La3ZnIn2 (P4/mmm), (001) in-plane biaxial strain of +0.75% by r2SCAN meta-GGA => lowest Γ-point phonon frequency excluding acoustic modes (imaginary reported as negative) 59.16 1/cm
L12 MnNi3 (Pm-3m), uniaxial [001] strain of +2% by PET-OMat-S (machine-learned potential) => lowest Γ-point phonon frequency excluding acoustic modes (imaginary reported as negative) 203.4 1/cm
MgZnS2 (R3m) by DFT (PBEsol) => lowest Γ-point phonon frequency excluding acoustic modes (imaginary reported as negative) 72.15 1/cm, κl,avg (300 K) 15.23 W/mK, 300 K lattice thermal conductivity (LTC) transverse to the c axis 16.43 W/mK, average κL at 300 K (isotopically pure) 15.85 W/mK
Lu2InGaN4 (Amm2) by DFT-LDA => lowest Γ-point phonon frequency excluding acoustic modes (imaginary reported as negative) 69.57 1/cm, direction-averaged optical dielectric constant 6.855, orientationally averaged refractive index in the long-wavelength limit 2.618
SnSi3Ge4 (P3m1), at a pressure of 0.5 GPa by HSE06 hybrid DFT => lowest Γ-point phonon frequency excluding acoustic modes (imaginary reported as negative) 49.19 1/cm
In4S2Te3Se (P1) by DFT (PBEsol) => lowest Γ-point phonon frequency excluding acoustic modes (imaginary reported as negative) 30.62 1/cm
InGa4P2As3 (R3m), at a pressure of 2 GPa by PET-OMAD-S (machine-learned potential) => lowest Γ-point phonon frequency excluding acoustic modes (imaginary reported as negative) 37.27 1/cm
Cd3Zn5S6Se2 (P3m1) by Stillinger-Weber (force field) => lowest Γ-point phonon frequency excluding acoustic modes (imaginary reported as negative) 30.60 1/cm